BaNbSbO6 (P-31c), N on O's site by DD-RSH-CAM -> (+3/+2) charge transition level below the CBM 4.91 eV, (0/−1) charge transition level above the VBM 3.41 eV, (0/−1) charge transition level below the CBM 2.53 eV
Fe3C-type Pt$_{3}$Si, gold substituting for platinum (10-fold site), 8.33% Au substitution by DFT-PBEsol -> density of states within about 0.4 eV of the Fermi energy 0.338 states/eV per atom
Ca$_{2}$Au$_{4}$Ga$_{3}$Sb (P$\bar{4}$m2, #115) by DFT-r2SCAN -> imaginary part of the interband dielectric function at 0.5 eV 75, imaginary part of the interband dielectric function at 0.75 eV 39, imaginary part of the interband dielectric function at 1 eV 32, imaginary part of the interband dielectric function at 1.25 eV 23, imaginary part of the interband dielectric function at 1.5 eV 19, imaginary part of the interband dielectric function at 2 eV 13
AgAu5Ge (P4/mmm) by DFT-r2SCAN -> enthalpy of formation 0.02 eV/atom
CuAlSeS (I2$_{1}$2$_{1}$2$_{1}$, #24) by GW (G₀W₀@r2SCAN) -> quasiparticle weight at the valence band maximum 0.72, Z factor at the conduction band edge 0.80
La2Pd3NiGa2 (P3m1), Sr substituting for La (14-fold site), 1 in 8 by HISS -> density of states within about 0.4 eV of the Fermi energy 0.436 states/eV per atom
Mg$_{5}$AgIn (P4/mmm, #123) by DFT-r2SCAN -> bare intraband plasma frequency ħω_p 7.22 eV, lowest plasmon excitation energy 10.44 eV, quasi-static Q$_{LSPR}$ (−ε$_{1}$/ε$_{2}$) at 633 nm 1.7, absorptance averaged over the solar spectrum in the opaque limit 17 %, visible transmittance T$_{vis}$ at a film thickness of 10 nm 22 %, width of the hyperbolic region 0.00 eV
YNi2Ga3 (P6/mmm) by DFT-r2SCAN -> enthalpy of formation -0.60 eV/atom
amorphous Si70Al30 oxynitride with 35% N by DFT-r2SCAN (remark: a learned potential made the glass) -> static dielectric constant 6.69
YCoF5 (C2/c), at 300 K by r2SCAN+U -> percentage ratio of third-order to harmonic forces under classical thermal sampling 21, 100 × τ$_{4ph}$⁻¹/τ$_{total}$⁻¹ for heat-carrying modes 27, percent of lattice heat conduction due to interband phonon tunneling 25
TaMo$_{3}$Se$_{7}$Te (P3m1, #156) by r2SCAN+D3(BJ) -> density of states within about 0.4 eV of the Fermi energy 0.225 states/eV per atom
P42/mnm MoO2(100) on Fm-3m Rh(110) by r2SCAN+rVV10 -> work of separation 2.07 J/m², minimum interfacial distance 1.95 Å, Φ(MoO$_{2}$) − Φ(Rh) 1.80 eV
Ba$_{6}$Bi$_{3}$O$_{2}$ (I4/mmm, #139) by r2SCAN+rVV10 -> ε′(633 nm) 8.2, absorptive part ε$_{2}$ of the complex permittivity for 633 nm light 2.5
Rb$_{5}$Ce$_{2}$F$_{12}$ (C2/m, #12) by r2SCAN+U -> intraband plasma frequency 0.06 eV, square root of the mean-square Fermi velocity 0.06 ×10⁵ m/s, product of electrical resistivity ρ and carrier mean free path λ 802 ×10⁻¹⁶ Ω m², smallest principal plasma frequency 0.00 eV, largest principal plasma frequency 0.11 eV, electrical resistivity times electron mean free path (ρ·λ) for transport along the best axis 269 ×10⁻¹⁶ Ω m²
Hg3ZnSe4 (I-42m) by r2SCAN+rVV10 -> computed E$_{g}$^SOC 0.00 eV
Bi$_{14}$O$_{16}$(SO$_{2}$)(SO$_{4}$)$_{4}$ (C2, #5) by DFT-r2SCAN -> n(O 2p) per atom summed over filled states 4.9, mean energy of the filled oxygen 2p states measured from the valence band edge -4.77 eV